Compound & Space group & Case & Theory & Remark & Result \\
\hline
Ca2RhSnGe & C2/m & - & r²SCAN & - & Ge quadrupolar coupling constant C_Q (absolute value) 50.9 MHz; highest zero-field quadrupole resonance frequency of the Ge nuclei 8.17 MHz \\
Hg2PaCl5 & I4/mmm & - & r2SCAN+rVV10 & - & avg. Bader charge (Hg) 0.26 e; avg. Bader charge (Pa) 2.56 e; avg. Bader charge (Cl) -0.62 e \\
Th4GeAsS2 & P2/m & - & r2SCAN+rVV10 & - & L* 65; a* (CIELAB colour) 1; yellowness (b*) 9; C* (CIELAB color) 9 \\
Ag3PO4 & P-43n & - & r²SCAN & has imaginary modes & largest imaginary phonon frequency -30 cm^-1; maximum phonon frequency 1008 cm^-1; highest LO phonon frequency at Γ 1008 cm^-1 \\
TiSi4C5 & Imm2 & - & PET-OMAD-S (machine-learned potential) & - & volume 10.9 Å3/atom \\
Li4Ni5O10 & P-1 & - & r2SCAN+U & - & n(Ni 3d) per atom summed over filled states 8.0; band center ε_3d − E_VBM of occupied Ni states -3.62 eV; n(O 2p) per atom summed over filled states 5.0; band center ε_2p − E_VBM of occupied O states -3.39 eV \\
cubic HfO2(110) grown on rhombohedral Ga2O3(01-12) & - & - & r2SCAN+rVV10 & - & work of separation 2.16 J m-2; minimum interfacial distance 1.88 Å; interface dipole potential step ΔV -1.00 eV \\
La5PtGa2 & Pbam & - & r²SCAN & - & σ_abs/V for a small spherical nanoparticle in water at λ = 400–700 nm 23 μm²/μm³; σ_abs/V for a small spherical nanoparticle in water at λ = 700–1350 nm 5.1 μm²/μm³ \\
In2AlCrSe6 & C2/c & - & r²SCAN & - & C46 6.1 GPa \\
V5Ge & Cmmm & (110) facet, terminated by half a plane of Ge over V & r²SCAN & - & WF 4.44 eV \\
Zr2InN & R-3m & (10-11) facet, terminated by half a plane of N over Zr & r²SCAN & - & specific surface energy 1.62 J m-2 \\
ZrTaNb & I4mm & on the lattice of TiTaNb & GGA-PBEsol & - & density of states N(E) averaged over approximately E_F ± 0.2 eV 1.472 states/eV per atom; average Fermi velocity 3.782 10⁵ m/s; isotropically averaged Drude plasma energy 6.639 eV; Drude plasma frequency for light polarized in the basal plane 6.997 eV; unscreened plasma frequency along c 5.858 eV; ρ × λ (directional average) 5.284 10⁻¹⁶ Ω m² \\
LuCuZnAs2 & P3m1 & - & GGA-PBEsol & - & volume 18.4 Å3/atom \\
hexagonal palladium silicide & - & - & r²SCAN & - & K_0 192 GPa \\
C16H28CuN2O2 & C2/c & -0.75% biaxial strain in the (100) plane & rVV10 & - & magnetic moment per atom 0.02 Bohr magnetons per atom \\
Cu2SO & Fmmm & - & r2SCAN+D4 & - & density of states N(E) averaged over approximately E_F ± 0.4 eV 0.464 states/eV per atom \\